With DFT-r2SCAN, we obtain for CsIrO3 (P63/mmc) a nearest neighbours (Ir–O) of 1.97 Å and a nearest neighbours (Cs–O) of 3.22 Å.